1. ZnTiF6 [Fm-3m]: r2SCAN, of the electrons alone, at long wavelengths refractive index 1.540, birefringence 0.000
2. sodium strontium phosphide NaSrP [P-62m]: r2SCAN+rVV10, with polar phonons by Feynman's polaron mass of the electrons' large polaron 0.376 mₑ
3. LaCrSe2Cl [Cmcm]: a study of an altermagnet's splitting in HSE06 (with r2SCAN's k-mesh correction) mean altermagnetic splitting in HSE06 0.035 eV
4. Sr4Zr3(CN2)10 [Pc]: DFT (r2SCAN) volume 16.8 Å³ per atom
5. sodium azide [C2/m]: DFT (PBEsol) (remark: without LO-TO splitting) top optical phonon 2175 cm⁻¹
6. scandium tungsten oxide ScW2O6 [P4_2/mnm]: hybrid DFT (HSE06) calculated band gap 0.00 eV
7. niobium oxydibromide [C2]: rev-vdW-DF2 net moment 0.00 μB per atom
8. rubidium sodium indium fluoride Rb2NaInF6 [C2/c]: DFT (r2SCAN) density 3.81 g/cm³, cohesive energy 3.95 eV/atom